Computed values

| compound | symmetry | method | result |
|---|---|---|---|
| TcSi22O44(PO4) | C2 | DFT (r2SCAN) | volume of the conventional unit cell (Z = 2) 1816 Å³ |
| magnesium aluminum selenide (MgAl2Se4) | I422 | DFT (r2SCAN) | volume of the conventional unit cell (14 atoms) 331.5 Å³; volume per atom 23.68 Å³ |
| AlSH | P1 | r2SCAN+D3(BJ) | volume of the conventional unit cell (Z = 2) 112.5 Å³; volume per atom 18.75 Å³ |
| BaCuSb2 | P4/nmm | DFT (r2SCAN) | volume of the conventional unit cell 233.0 Å³; number of atoms in the cell 8; volume per atom 29.13 Å³ |